Simulation summary

FeCuF6 [R-3]
functional: r2SCAN+U shifted to the HSE06 gap
E_onset (direct absorption, α = 1/μm): 3.22 eV
computed absorption onset relative to the band gap: 0.16 eV
E_onset (direct absorption, α = 10/μm): 3.27 eV
optical absorption coefficient for vertical transitions at a wavelength of 589 nm: 0.00 per μm
photovoltaic efficiency limit of a 0.5 μm film from direct optical transitions: 2.6 %

SnMn3Cl8 [R-3m]
functional: r2SCAN+U+rVV10 shifted to the HSE06 gap
E_onset (direct absorption, α = 1/μm): 4.35 eV
computed absorption onset relative to the band gap: 0.36 eV
E_onset (direct absorption, α = 10/μm): 4.56 eV
optical absorption coefficient for vertical transitions at a wavelength of 589 nm: 0.00 per μm
photovoltaic efficiency limit of a 0.5 μm film from direct optical transitions: 0.0 %

zinc orthotellurate [C2/c]
functional: r2SCAN shifted to the HSE06 gap
E_onset (direct absorption, α = 1/μm): 3.82 eV
computed absorption onset relative to the band gap: 0.58 eV
E_onset (direct absorption, α = 10/μm): 4.48 eV
optical absorption coefficient for vertical transitions at a wavelength of 589 nm: 0.00 per μm
photovoltaic efficiency limit of a 0.5 μm film from direct optical transitions: 0.5 %

SrFeOSe [Pnma]
functional: r2SCAN shifted to the HSE06 gap
E_onset (direct absorption, α = 1/μm): 2.84 eV
computed absorption onset relative to the band gap: 0.10 eV
E_onset (direct absorption, α = 10/μm): 2.86 eV
optical absorption coefficient for vertical transitions at a wavelength of 589 nm: 0.00 per μm
photovoltaic efficiency limit of a 0.5 μm film from direct optical transitions: 6.1 %

C13H15NO5S [P-1]
functional: r2SCAN+rVV10 shifted to the HSE06 gap
E_onset (direct absorption, α = 1/μm): 3.66 eV
computed absorption onset relative to the band gap: 0.16 eV
E_onset (direct absorption, α = 10/μm): 3.72 eV
optical absorption coefficient for vertical transitions at a wavelength of 589 nm: 0.00 per μm
photovoltaic efficiency limit of a 0.5 μm film from direct optical transitions: 0.8 %

Sn3CaBr8 [R-3m]
functional: r2SCAN+rVV10 shifted to the HSE06 gap
E_onset (direct absorption, α = 1/μm): 3.23 eV
computed absorption onset relative to the band gap: 0.22 eV
E_onset (direct absorption, α = 10/μm): 3.63 eV
optical absorption coefficient for vertical transitions at a wavelength of 589 nm: 0.00 per μm
photovoltaic efficiency limit of a 0.5 μm film from direct optical transitions: 2.4 %

HfRb2Sb2O6 [C2/m]
functional: r2SCAN+rVV10 shifted to the HSE06 gap
E_onset (direct absorption, α = 1/μm): 4.58 eV
computed absorption onset relative to the band gap: 0.47 eV
E_onset (direct absorption, α = 10/μm): 4.68 eV
optical absorption coefficient for vertical transitions at a wavelength of 589 nm: 0.00 per μm
photovoltaic efficiency limit of a 0.5 μm film from direct optical transitions: 0.0 %

BiCa2SbO6 [R3]
functional: r2SCAN shifted to the HSE06 gap
E_onset (direct absorption, α = 1/μm): 3.95 eV
computed absorption onset relative to the band gap: 0.31 eV
E_onset (direct absorption, α = 10/μm): 4.16 eV
optical absorption coefficient for vertical transitions at a wavelength of 589 nm: 0.00 per μm
photovoltaic efficiency limit of a 0.5 μm film from direct optical transitions: 0.0 %

PbN2H6Cl2 [C2/m]
functional: r2SCAN+rVV10 shifted to the HSE06 gap
E_onset (direct absorption, α = 1/μm): 4.58 eV
computed absorption onset relative to the band gap: 0.35 eV
E_onset (direct absorption, α = 10/μm): 5.29 eV
optical absorption coefficient for vertical transitions at a wavelength of 589 nm: 0.00 per μm
photovoltaic efficiency limit of a 0.5 μm film from direct optical transitions: 0.0 %

C18H16N6 [P2_1/c]
functional: r2SCAN+rVV10 shifted to the HSE06 gap
E_onset (direct absorption, α = 1/μm): 4.15 eV
computed absorption onset relative to the band gap: 0.10 eV
E_onset (direct absorption, α = 10/μm): 4.16 eV
optical absorption coefficient for vertical transitions at a wavelength of 589 nm: 0.00 per μm
photovoltaic efficiency limit of a 0.5 μm film from direct optical transitions: 0.0 %

Na2HfB2O6 [R-3]
functional: r2SCAN shifted to the HSE06 gap
E_onset (direct absorption, α = 1/μm): 7.16 eV
computed absorption onset relative to the band gap: 0.51 eV
E_onset (direct absorption, α = 10/μm): 7.45 eV
optical absorption coefficient for vertical transitions at a wavelength of 589 nm: 0.00 per μm
photovoltaic efficiency limit of a 0.5 μm film from direct optical transitions: 0.0 %

aragonite calcium carbonate
functional: r2SCAN shifted to the HSE06 gap
E_onset (direct absorption, α = 1/μm): 6.97 eV
computed absorption onset relative to the band gap: 0.76 eV
E_onset (direct absorption, α = 10/μm): 8.32 eV
optical absorption coefficient for vertical transitions at a wavelength of 589 nm: 0.00 per μm
photovoltaic efficiency limit of a 0.5 μm film from direct optical transitions: 0.0 %

Na2VO6P [P2_1/c]
functional: r2SCAN shifted to the HSE06 gap
E_onset (direct absorption, α = 1/μm): 5.13 eV
computed absorption onset relative to the band gap: 0.09 eV
E_onset (direct absorption, α = 10/μm): 5.42 eV
optical absorption coefficient for vertical transitions at a wavelength of 589 nm: 0.00 per μm
photovoltaic efficiency limit of a 0.5 μm film from direct optical transitions: 0.0 %

Rb4(O2)Br3 [C2/c]
functional: r2SCAN+rVV10 shifted to the HSE06 gap
E_onset (direct absorption, α = 1/μm): 4.55 eV
computed absorption onset relative to the band gap: 1.73 eV
E_onset (direct absorption, α = 10/μm): 4.72 eV
optical absorption coefficient for vertical transitions at a wavelength of 589 nm: 0.00 per μm
photovoltaic efficiency limit of a 0.5 μm film from direct optical transitions: 0.6 %

K8(H6TeO6)(P8O24)·2H2O [P-1]
functional: r2SCAN shifted to the HSE06 gap
E_onset (direct absorption, α = 1/μm): 6.21 eV
computed absorption onset relative to the band gap: 0.19 eV
E_onset (direct absorption, α = 10/μm): 7.27 eV
optical absorption coefficient for vertical transitions at a wavelength of 589 nm: 0.00 per μm
photovoltaic efficiency limit of a 0.5 μm film from direct optical transitions: 0.0 %

VCsF5 [C2/c]
functional: r2SCAN+U shifted to the HSE06 gap
E_onset (direct absorption, α = 1/μm): 3.34 eV
computed absorption onset relative to the band gap: 0.00 eV
E_onset (direct absorption, α = 10/μm): 3.36 eV
optical absorption coefficient for vertical transitions at a wavelength of 589 nm: 0.00 per μm
photovoltaic efficiency limit of a 0.5 μm film from direct optical transitions: 0.9 %

AgCrS2O8 [C2/m]
functional: r2SCAN+U shifted to the HSE06 gap
E_onset (direct absorption, α = 1/μm): 4.20 eV
computed absorption onset relative to the band gap: 0.01 eV
E_onset (direct absorption, α = 10/μm): 4.24 eV
optical absorption coefficient for vertical transitions at a wavelength of 589 nm: 0.00 per μm
photovoltaic efficiency limit of a 0.5 μm film from direct optical transitions: 0.0 %

MgNaAsO4 [Pnma]
functional: r2SCAN shifted to the HSE06 gap
E_onset (direct absorption, α = 1/μm): 5.93 eV
computed absorption onset relative to the band gap: 0.30 eV
E_onset (direct absorption, α = 10/μm): 6.61 eV
optical absorption coefficient for vertical transitions at a wavelength of 589 nm: 0.00 per μm
photovoltaic efficiency limit of a 0.5 μm film from direct optical transitions: 0.0 %

PtLi2K3F9 [P-3m1]
functional: r2SCAN shifted to the HSE06 gap
E_onset (direct absorption, α = 1/μm): 5.04 eV
computed absorption onset relative to the band gap: 0.25 eV
E_onset (direct absorption, α = 10/μm): 5.68 eV
optical absorption coefficient for vertical transitions at a wavelength of 589 nm: 0.00 per μm
photovoltaic efficiency limit of a 0.5 μm film from direct optical transitions: 0.0 %

CdN2H6S [C2/c]
functional: r2SCAN+rVV10 shifted to the HSE06 gap
E_onset (direct absorption, α = 1/μm): 3.64 eV
computed absorption onset relative to the band gap: 0.74 eV
E_onset (direct absorption, α = 10/μm): 4.25 eV
optical absorption coefficient for vertical transitions at a wavelength of 589 nm: 0.00 per μm
photovoltaic efficiency limit of a 0.5 μm film from direct optical transitions: 0.6 %

C10H11NO3S [P-1]
functional: r2SCAN+rVV10 shifted to the HSE06 gap
E_onset (direct absorption, α = 1/μm): 4.60 eV
computed absorption onset relative to the band gap: 0.11 eV
E_onset (direct absorption, α = 10/μm): 4.73 eV
optical absorption coefficient for vertical transitions at a wavelength of 589 nm: 0.00 per μm
photovoltaic efficiency limit of a 0.5 μm film from direct optical transitions: 0.0 %

C4H2CsN3O4 [P21/c]
functional: r2SCAN+rVV10 shifted to the HSE06 gap
E_onset (direct absorption, α = 1/μm): 5.22 eV
computed absorption onset relative to the band gap: 0.26 eV
E_onset (direct absorption, α = 10/μm): 5.42 eV
optical absorption coefficient for vertical transitions at a wavelength of 589 nm: 0.00 per μm
photovoltaic efficiency limit of a 0.5 μm film from direct optical transitions: 0.0 %

Zn2MgCs2Se4 [C2/m]
functional: r2SCAN+rVV10 shifted to the HSE06 gap
E_onset (direct absorption, α = 1/μm): 3.27 eV
computed absorption onset relative to the band gap: 0.07 eV
E_onset (direct absorption, α = 10/μm): 4.17 eV
optical absorption coefficient for vertical transitions at a wavelength of 589 nm: 0.00 per μm
photovoltaic efficiency limit of a 0.5 μm film from direct optical transitions: 2.3 %

Rb2Mg3Cl8 [C2/m]
functional: r2SCAN+rVV10 shifted to the HSE06 gap
E_onset (direct absorption, α = 1/μm): 6.40 eV
computed absorption onset relative to the band gap: 0.15 eV
E_onset (direct absorption, α = 10/μm): 7.60 eV
optical absorption coefficient for vertical transitions at a wavelength of 589 nm: 0.00 per μm
photovoltaic efficiency limit of a 0.5 μm film from direct optical transitions: 0.0 %

Pr2O2IBr [P4mm]
functional: r2SCAN+rVV10 shifted to the HSE06 gap
remark: 4f levels left out
E_onset (direct absorption, α = 1/μm): 5.15 eV
computed absorption onset relative to the band gap: 0.27 eV
E_onset (direct absorption, α = 10/μm): 5.61 eV
optical absorption coefficient for vertical transitions at a wavelength of 589 nm: 0.00 per μm
photovoltaic efficiency limit of a 0.5 μm film from direct optical transitions: 0.0 %

lithium iron(III) pyrophosphate [C2]
functional: r2SCAN+U shifted to the HSE06 gap
E_onset (direct absorption, α = 1/μm): 4.06 eV
computed absorption onset relative to the band gap: 0.00 eV
E_onset (direct absorption, α = 10/μm): 4.18 eV
optical absorption coefficient for vertical transitions at a wavelength of 589 nm: 0.00 per μm
photovoltaic efficiency limit of a 0.5 μm film from direct optical transitions: 0.0 %

C4H8Br2CdO4Pb2 [P-1]
functional: r2SCAN+rVV10 shifted to the HSE06 gap
E_onset (direct absorption, α = 1/μm): 4.56 eV
computed absorption onset relative to the band gap: 0.25 eV
E_onset (direct absorption, α = 10/μm): 4.90 eV
optical absorption coefficient for vertical transitions at a wavelength of 589 nm: 0.00 per μm
photovoltaic efficiency limit of a 0.5 μm film from direct optical transitions: 0.0 %

LiPaCl6 [C2/m]
functional: r2SCAN+rVV10 shifted to the HSE06 gap
E_onset (direct absorption, α = 1/μm): 4.38 eV
computed absorption onset relative to the band gap: 0.29 eV
E_onset (direct absorption, α = 10/μm): 4.47 eV
optical absorption coefficient for vertical transitions at a wavelength of 589 nm: 0.00 per μm
photovoltaic efficiency limit of a 0.5 μm film from direct optical transitions: 0.0 %

ReRbF8 [P4/nmm]
functional: r2SCAN shifted to the HSE06 gap
E_onset (direct absorption, α = 1/μm): 4.10 eV
computed absorption onset relative to the band gap: 0.43 eV
E_onset (direct absorption, α = 10/μm): 4.76 eV
optical absorption coefficient for vertical transitions at a wavelength of 589 nm: 0.00 per μm
photovoltaic efficiency limit of a 0.5 μm film from direct optical transitions: 0.1 %

SnCrRb2F6 [C2/m]
functional: r2SCAN+U shifted to the HSE06 gap
E_onset (direct absorption, α = 1/μm): 3.44 eV
computed absorption onset relative to the band gap: 0.18 eV
E_onset (direct absorption, α = 10/μm): 4.34 eV
optical absorption coefficient for vertical transitions at a wavelength of 589 nm: 0.00 per μm
photovoltaic efficiency limit of a 0.5 μm film from direct optical transitions: 0.8 %

BeLiKH4 [P2_1/m]
functional: r2SCAN shifted to the HSE06 gap
E_onset (direct absorption, α = 1/μm): 6.21 eV
computed absorption onset relative to the band gap: 0.02 eV
E_onset (direct absorption, α = 10/μm): 6.34 eV
optical absorption coefficient for vertical transitions at a wavelength of 589 nm: 0.00 per μm
photovoltaic efficiency limit of a 0.5 μm film from direct optical transitions: 0.0 %

Co6OF11 [Cm]
functional: r2SCAN+U shifted to the HSE06 gap
E_onset (direct absorption, α = 1/μm): 2.85 eV
computed absorption onset relative to the band gap: 0.13 eV
optical absorption coefficient for vertical transitions at a wavelength of 589 nm: 0.00 per μm
photovoltaic efficiency limit of a 0.5 μm film from direct optical transitions: 5.6 %